DFT results

Within r²SCAN+rVV10, amorphous Zn68Sn25Al7 oxide (remark: a learned potential made the glass) is found to have a harmonic heat capacity (500 K) of 0.533 J/(g K) and a harmonic heat capacity (600 K) of 0.549 J/(g K).
Within DFT (r2SCAN), PtPdEu (Imma) is found to have a sizes of spin moments (with spin-orbit coupling, Eu) of 6.79 μB and a net spin moment (with spin-orbit coupling) of 7.00 μB per formula unit.
BiPd2Ca2 (P4/mbm) was studied in DFT (PBEsol), where its bulk modulus equals 64 GPa.
Within DFT (r2SCAN), Cu4Pd5Cr (P4/mmm) is found to have a resistivity times mean free path along worst axis of 22.4 ×10⁻¹⁶ Ω m².
The (001) surface plane of Zn2Ca6O (P2_1/c) (outermost layer 2 Ca, subsurface O) was studied in DFT (r2SCAN), where its work function equals 2.9 eV.
ScSbCo2O6 (R3) was studied in optB86b-vdW (remark: not the ground state), where its largest spin moment on one atom equals 2.562 μB.
Within DFT (r2SCAN), SnCuLa3S7 (P6_3) is found to have an elastic constant C33 of 60.08 GPa, an elastic constant C44 of 32.90 GPa, a Poisson's ratio (Hill average) of 0.295, a longitudinal speed of sound in a polycrystal of 4.420 km/s, a transverse speed of sound in a polycrystal of 2.382 km/s and an elastic Debye temperature of 275.9 K.
Within r²SCAN+rVV10, InCa2SbP (P2_1/m) is found to have an interband ε2 (3 eV) of 10 and an interband ε2 (5 eV) of 8.1.
Within DFT (r2SCAN), MgLaB (Cmcm) is found to have an interband ε2 (3 eV) of 8.1 and an interband ε2 (5 eV) of 5.5.
La2CoZnN (P4/mmm) was studied in DFT (r2SCAN), where its quadrupole coupling size (Co) equals 84.2 MHz, its highest NQR line (Co) equals 18.0 MHz, its field gradient Vzz (N) equals 0.27 ×10²¹ V/m², its field gradient's asymmetry (N) equals 0.00, its quadrupole coupling size (N) equals 0.135 MHz and its highest NQR line (N) equals 0.101 MHz.
Within r²SCAN+rVV10, P-6m2 WC(10-10) on Pnnm PtO2(110) is found to have a shortest distance across of 1.37 Å and an interface dipole of -1.89 eV.
C10H20N4O3 (P-1) was studied in r²SCAN+rVV10, where its energy above hull equals 177 meV/atom, its cohesive energy equals 4.36 eV/atom and its density equals 1.39 g/cm³.
Within DFT (r2SCAN), Ga16Pd3Sc4 (P4/mmm) is found to have a mean Bader basin volume (Sc) of 11.9 Å³, a mean Bader basin volume (Pd) of 19.5 Å³ and a mean Bader basin volume (Ga) of 17.9 Å³.
Within hybrid DFT (HSE06), a random alloy of SrAg0.5Cu0.5As (P63/mmc) is found to have a computed gap bowing of -0.26 eV.
Within DFT (r2SCAN), Cd2Ge2P3Sb (C2) is found to have a lattice constant a of 12.54 Å, a lattice constant b of 5.875 Å, a lattice constant c of 5.973 Å, a density of 4.957 g/cm³, a mean distance to the nearest neighbour of 2.432 Å and a β of the conventional cell of 117.1 °.
Hf10Ga6C (P-31m) was studied in DFT (r2SCAN), where its bulk modulus equals 134 GPa.